LiBa2O6Br [Fm-3m]
functional: PBEsol+D3(BJ)
unit-cell volume (Z = 4): 507.6 Å³
volume per atom: 12.69 Å³

B2 FeCo
functional: r2SCAN+rVV10
unit-cell volume (2 atoms): 22.56 Å³

Ti3NbAl2C2 [P3m1]
functional: SevenNet-l3i5 (machine-learned potential)
unit-cell volume (8 atoms): 113.5 Å³

GeSi5N8 [F-43m]
functional: GGA-PBEsol
unit-cell volume: 478.2 Å³
number of formula units Z: 4